DFT results

ordered AlP<sub>0.5</sub>As<sub>0.5</sub> (P4/mmm)
functional: vdW-DF3-opt2
unit-cell volume (4 atoms): 69.60 Å³

SiGe<sub>7</sub> (Pmm2)
functional: Tersoff (force field)
unit cell volume: 178.2 Å³
number of formula units Z: 1

MgZn<sub>2</sub>O<sub>3</sub> (P-3m1)
functional: r2SCAN+D3(BJ)-ATM
unit cell volume: 57.01 Å³
number of atoms in the cell: 6

tin (P6<sub>3</sub>/mmc)
functional: PET-OMAD-S (machine-learned potential)
unit cell volume: 278.3 Å³
number of atoms in the cell: 8
volume per atom: 34.79 Å³

Nb4C3N (Fmm2)
functional: DFT-PBEsol
cell volume: 356.7 Å³
number of atoms in the cell: 32
volume per atom: 11.15 Å³

RaIn<sub>2</sub>H<sub>6</sub> (R3m)
functional: r2SCAN+SOC
volume of the conventional unit cell (hexagonal axes): 560.7 Å³
number of formula units Z: 3

CdGaBO<sub>4</sub> (I-4)
functional: DFT-HSE06
unit cell volume: 164.5 Å³
number of formula units Z: 2

ScTi3N4 (Pm-3m)
functional: DFT-PBEsol
cell volume (8 atoms): 77.44 Å³
volume per atom: 9.680 Å³

LiSm<sub>4</sub>Ni (F-43m)
functional: DFT-r2SCAN
unit cell volume (Z = 16): 2616 Å³

AgC<sub>6</sub> (P6/mmm)
functional: DFT-PBEsol
cell volume V: 93.61 Å³
number of atoms in the cell: 7
volume per atom: 13.37 Å³

TaMoSe3Te (P3m1)
functional: optB88-vdW
volume of the unit cell (6 atoms): 141.9 Å³
volume per atom: 23.65 Å³

Cs<sub>2</sub>SnICl<sub>3</sub> (Aem2)
functional: r2SCAN+rVV10
cell volume V (28 atoms): 1102 Å³

ordered NaBr<sub>0.25</sub>Cl<sub>0.75</sub> (Pm-3m)
functional: r2SCAN0
volume of the unit cell (8 atoms): 184.2 Å³

Fe<sub>2</sub>Co<sub>4</sub>SiAs (P4/mmm)
functional: DFT-r2SCAN
volume of the conventional unit cell (8 atoms): 91.76 Å³

Ag5MnCl8 (I-4)
functional: r2SCAN+U+rVV10
volume of the unit cell: 612.6 Å³
number of formula units Z: 2

ZnInAsSe (R3m)
functional: r2SCAN+rVV10
unit cell volume (hexagonal axes, 12 atoms): 305.8 Å³
volume per atom: 25.48 Å³